Computed values

## Ga2Al2GeO8 [No. 12]
r2SCAN meta-GGA results
phonon contribution to the Helmholtz free energy (T = 50 K): 83 meV/atom
phonon contribution to the Helmholtz free energy (T = 100 K): 82 meV/atom
phonon contribution to the Helmholtz free energy (T = 200 K): 77 meV/atom
phonon contribution to the Helmholtz free energy (T = 298 K): 66 meV/atom
phonon contribution to the Helmholtz free energy (T = 600 K): -1 meV/atom
phonon contribution to the Helmholtz free energy (T = 1000 K): -144 meV/atom

## AuBe5-type ZrCu5
r2SCAN meta-GGA results
phonon contribution to the Helmholtz free energy (T = 50 K): 30 meV/atom
phonon contribution to the Helmholtz free energy (T = 100 K): 27 meV/atom
phonon contribution to the Helmholtz free energy (T = 200 K): 8 meV/atom
phonon contribution to the Helmholtz free energy (T = 298 K): -22 meV/atom
phonon contribution to the Helmholtz free energy (T = 600 K): -156 meV/atom
phonon contribution to the Helmholtz free energy (T = 1000 K): -393 meV/atom

## Ni3Cu [No. 123]
r2SCAN meta-GGA results
phonon contribution to the Helmholtz free energy (T = 50 K): 38 meV/atom
phonon contribution to the Helmholtz free energy (T = 100 K): 36 meV/atom
phonon contribution to the Helmholtz free energy (T = 200 K): 23 meV/atom
phonon contribution to the Helmholtz free energy (T = 298 K): -1 meV/atom
phonon contribution to the Helmholtz free energy (T = 600 K): -115 meV/atom
phonon contribution to the Helmholtz free energy (T = 1000 K): -326 meV/atom

## NiPt2O6 [No. 162]
r2SCAN+U results
phonon contribution to the Helmholtz free energy (T = 50 K): 72 meV/atom
phonon contribution to the Helmholtz free energy (T = 100 K): 71 meV/atom
phonon contribution to the Helmholtz free energy (T = 200 K): 63 meV/atom
phonon contribution to the Helmholtz free energy (T = 298 K): 48 meV/atom
phonon contribution to the Helmholtz free energy (T = 600 K): -32 meV/atom
phonon contribution to the Helmholtz free energy (T = 1000 K): -192 meV/atom

## SrSn2Cl6·5H2O [C2/c]
r2SCAN+rVV10 results
phonon contribution to the Helmholtz free energy (T = 50 K): 150 meV/atom
phonon contribution to the Helmholtz free energy (T = 100 K): 147 meV/atom
phonon contribution to the Helmholtz free energy (T = 200 K): 133 meV/atom
phonon contribution to the Helmholtz free energy (T = 298 K): 112 meV/atom
phonon contribution to the Helmholtz free energy (T = 600 K): 16 meV/atom
phonon contribution to the Helmholtz free energy (T = 1000 K): -158 meV/atom

## orthorhombic In2W3O12
r2SCAN meta-GGA results
phonon contribution to the Helmholtz free energy (T = 50 K): 69 meV/atom
phonon contribution to the Helmholtz free energy (T = 100 K): 66 meV/atom
phonon contribution to the Helmholtz free energy (T = 200 K): 53 meV/atom
phonon contribution to the Helmholtz free energy (T = 298 K): 31 meV/atom
phonon contribution to the Helmholtz free energy (T = 600 K): -70 meV/atom
phonon contribution to the Helmholtz free energy (T = 1000 K): -257 meV/atom

## syngenite (K2Ca(SO4)2·H2O)
r2SCAN meta-GGA results
phonon contribution to the Helmholtz free energy (T = 50 K): 111 meV/atom
phonon contribution to the Helmholtz free energy (T = 100 K): 109 meV/atom
phonon contribution to the Helmholtz free energy (T = 200 K): 98 meV/atom
phonon contribution to the Helmholtz free energy (T = 298 K): 80 meV/atom
phonon contribution to the Helmholtz free energy (T = 600 K): -3 meV/atom
phonon contribution to the Helmholtz free energy (T = 1000 K): -164 meV/atom

## Mn(AsF6)2 [No. 2]
r2SCAN+U+rVV10 results
phonon contribution to the Helmholtz free energy (T = 50 K): 63 meV/atom
phonon contribution to the Helmholtz free energy (T = 100 K): 61 meV/atom
phonon contribution to the Helmholtz free energy (T = 200 K): 49 meV/atom
phonon contribution to the Helmholtz free energy (T = 298 K): 29 meV/atom
phonon contribution to the Helmholtz free energy (T = 600 K): -67 meV/atom
phonon contribution to the Helmholtz free energy (T = 1000 K): -249 meV/atom

## Sr5Ga6O14 [P21/c]
r2SCAN meta-GGA results
phonon contribution to the Helmholtz free energy (T = 50 K): 60 meV/atom
phonon contribution to the Helmholtz free energy (T = 100 K): 58 meV/atom
phonon contribution to the Helmholtz free energy (T = 200 K): 47 meV/atom
phonon contribution to the Helmholtz free energy (T = 298 K): 27 meV/atom
phonon contribution to the Helmholtz free energy (T = 600 K): -70 meV/atom
phonon contribution to the Helmholtz free energy (T = 1000 K): -254 meV/atom

## Na2ZrGe2O7 [No. 2]
r2SCAN meta-GGA results
phonon contribution to the Helmholtz free energy (T = 50 K): 66 meV/atom
phonon contribution to the Helmholtz free energy (T = 100 K): 65 meV/atom
phonon contribution to the Helmholtz free energy (T = 200 K): 54 meV/atom
phonon contribution to the Helmholtz free energy (T = 298 K): 36 meV/atom
phonon contribution to the Helmholtz free energy (T = 600 K): -55 meV/atom
phonon contribution to the Helmholtz free energy (T = 1000 K): -230 meV/atom

## Ti6C5 [C2/m]
r2SCAN meta-GGA results
phonon contribution to the Helmholtz free energy (T = 50 K): 80 meV/atom
phonon contribution to the Helmholtz free energy (T = 100 K): 80 meV/atom
phonon contribution to the Helmholtz free energy (T = 200 K): 75 meV/atom
phonon contribution to the Helmholtz free energy (T = 298 K): 65 meV/atom
phonon contribution to the Helmholtz free energy (T = 600 K): 0.0 meV/atom
phonon contribution to the Helmholtz free energy (T = 1000 K): -141 meV/atom

## wülfingite (Zn(OH)2)
r2SCAN meta-GGA results
phonon contribution to the Helmholtz free energy (T = 50 K): 165 meV/atom
phonon contribution to the Helmholtz free energy (T = 100 K): 163 meV/atom
phonon contribution to the Helmholtz free energy (T = 200 K): 156 meV/atom
phonon contribution to the Helmholtz free energy (T = 298 K): 143 meV/atom
phonon contribution to the Helmholtz free energy (T = 600 K): 78 meV/atom
phonon contribution to the Helmholtz free energy (T = 1000 K): -53 meV/atom

## CuScSeS [No. 12]
r2SCAN meta-GGA results
phonon contribution to the Helmholtz free energy (T = 50 K): 33 meV/atom
phonon contribution to the Helmholtz free energy (T = 100 K): 30 meV/atom
phonon contribution to the Helmholtz free energy (T = 200 K): 12 meV/atom
phonon contribution to the Helmholtz free energy (T = 298 K): -16 meV/atom
phonon contribution to the Helmholtz free energy (T = 600 K): -145 meV/atom
phonon contribution to the Helmholtz free energy (T = 1000 K): -375 meV/atom

## BiS2 [No. 12]
r2SCAN+rVV10 results
phonon contribution to the Helmholtz free energy (T = 50 K): 31 meV/atom
phonon contribution to the Helmholtz free energy (T = 100 K): 26 meV/atom
phonon contribution to the Helmholtz free energy (T = 200 K): 4 meV/atom
phonon contribution to the Helmholtz free energy (T = 298 K): -29 meV/atom
phonon contribution to the Helmholtz free energy (T = 600 K): -171 meV/atom
phonon contribution to the Helmholtz free energy (T = 1000 K): -419 meV/atom

## InSbS [No. 12]
r2SCAN+rVV10 results
phonon contribution to the Helmholtz free energy (T = 50 K): 27 meV/atom
phonon contribution to the Helmholtz free energy (T = 100 K): 21 meV/atom
phonon contribution to the Helmholtz free energy (T = 200 K): -4 meV/atom
phonon contribution to the Helmholtz free energy (T = 298 K): -39 meV/atom
phonon contribution to the Helmholtz free energy (T = 600 K): -190 meV/atom
phonon contribution to the Helmholtz free energy (T = 1000 K): -450 meV/atom